DFT-r2SCAN predicts that GeTcO4 (P2/c) has a largest atomic moment of 1.58 μB, a magnetisation of 0.00 T and a lead of parallel spins over the best other order of -129 meV per magnetic atom.
DFT-r2SCAN gives Ru4Rh2NiAl7 (C2/m) a density of states within about 0.4 eV of the Fermi level of 0.285 states/eV per atom.
r2SCAN+rVV10 gives amorphous Si79B21 oxynitride with 18% N (remark: a learned potential made the glass) a longitudinal speed of sound of 6.39 km/s and a transverse speed of sound of 3.74 km/s.
r2SCAN+rVV10 shifted to the HSE06 gap predicts that C6H9NO3 (Pca21) has a refractive index at 589 nm (along a) of 1.61, a refractive index at 589 nm (along b) of 1.58 and a refractive index at 589 nm (along c) of 1.62.